DFT results

| Compound | Symmetry | Case | Method | Remark | Result |
|---|---|---|---|---|---|
| NbRu4Al3 | Cmmm | +1.6% biaxial strain in the (100) plane, other dimensions held | HISS | - | calculated VBM–CBM gap 0.00 eV |
| Ag2 Hf1 | No. 139 | - | r2SCAN | - | R at λ = 450 nm 51 %; R at λ = 550 nm 53 %; R at λ = 633 nm 53 %; R at λ = 650 nm 53 % |
| Al3 Co4 Ge1 | No. 47 | Mn replacing Co (Mn_Co) (next to 8 Al), 1 in 16 | MACE-MPA-0 (machine-learned potential) | - | substitution energy E_sub 0.72 eV |
| Au1 In1 Sn2 Te8 Zn2 | No. 81 | - | r2SCAN+rVV10 | - | bulk modulus K 31 GPa |
| SnO(001)/AlP(100) junction | - | - | r2SCAN+rVV10 with HSE06 band edges | - | barrier height for holes going from SnO to AlP 0.583 eV; barrier height for electrons going from AlP to SnO -1.44 eV |
| As1 Li1 Se2 | No. 1 | - | r2SCAN | - | electron band mass 0.31 m_0 |
| Au2 Ga5 Sr1 | No. 12 | - | r2SCAN | - | C44 24.2 GPa; C55 34.9 GPa; C66 33.3 GPa; C15 2.7 GPa; C25 -8.6 GPa; C35 -5.0 GPa |
| pyrochlore Sc2Si2O7 | No. 227 | - | r2SCAN0 | without LO-TO splitting | highest-frequency Γ mode without LO–TO splitting 912 cm⁻¹ |
| Ir1 Sb1 Se1 | No. 29 | - | r2SCAN | - | electric field gradient Vzz at Sb 40.6 ×10²¹ V/m²; ηQ(Sb) 0.04; magnitude of the Sb quadrupole coupling constant 533 MHz; maximum antimony nuclear quadrupole resonance (NQR) frequency 160 MHz; electric field gradient Vzz at Se 4.62 ×10²¹ V/m²; ηQ(Se) 0.36 |
| Co1 In2 Te4 | No. 121 | - | r2SCAN+rVV10 | - | minimum Co–Te interatomic distance 2.59 angstrom; minimum In–Te interatomic distance 2.81 angstrom |
| K2ThSeS2 | C2/m | - | r2SCAN+rVV10 | - | hole effective mass along a direction 5° from [101] 2.7 m_0; b-axis hole effective mass 2.8 m_0; hole effective mass along a direction 3° from [10−1] 7.3 m_0 |
| K2HgPt(CN)6·2H2O | No. 14 | - | HSE06 | - | calculated direct gap Eg^dir 3.78 eV; calculated band gap with SOC 3.48 eV; calculated direct gap Eg,dir with spin-orbit coupling included 3.48 eV |